AlBNSb in P3m1; r²SCAN+rVV10; cell volume (12 atoms) 168.8 Å³
Ni3Pd in I4/mmm; vdW-DF-C09; cell volume (8 atoms) 92.76 Å³
Al$_{2}$Ge$_{2}$O$_{7}$ in C2/m; r2SCAN; cell volume 235.2 Å³; number of formula units Z 2
Sr$_{4}$CaO$_{5}$ in I4/m; LDA; cell volume (20 atoms) 314.4 Å³; volume per atom 15.72 Å³